DFT results

We ran DFT (PBEsol) on Rh5WMo2 [Amm2, #38] and found that its unit cell volume is 225.0 Å³ and its number of formula units Z is 2.